According to DFT-r2SCAN, BaO6SrZr2 in Cmcm, orthorhombic has a total spin moment of 0.00 μB per formula unit.